According to LAK, orthorhombic Pt₅Zn₃ in Cmmm (+2% uniaxial strain along [001]) has a calculated band gap of 0.00 eV.

At the r2SCAN+rVV10 level, 1L-Mg(OH)₂/1L-HfSe₂ (remark: unreliable, as it has next to no gap) shows an E_bind of 13.1 meV/Å^2 and a van der Waals gap of 2.51 angstrom.

When WSi2 (I4/mmm) is measured, the linear thermal expansion coefficient is 8.21 10⁻⁶/K (273 to 1273 K). According to DFT (r2SCAN), tetragonal WSi₂ has an average linear thermal expansion coefficient at 100 K of 2.6 ppm/K, an average linear thermal expansion coefficient at 200 K of 5.3 ppm/K, an average linear thermal expansion coefficient at room temperature of 6.4 ppm/K, an average linear thermal expansion coefficient at 400 K of 6.8 ppm/K, an average linear thermal expansion coefficient at 500 K of 7.1 ppm/K and an average linear thermal expansion coefficient at 700 K of 7.3 ppm/K.

At the r2SCAN+U level, tetragonal GeMoO₄ in I4₁md shows a shear modulus G of 111 GPa, a Young's modulus of elasticity of 289 GPa, a Poisson ratio (ν) of 0.30, a ρ_calc of 6.16 g/cm³, a bulk modulus (K) of 243 GPa and a universal elastic anisotropy index of 1.4.